Compound & Space group & Functional & Unit cell volume [Å³] & Number of atoms in the cell \\
\hline
Co$_{4}$ZnGa$_{11}$ & P2/m & DFT (PBE) & 253.8 & 16 \\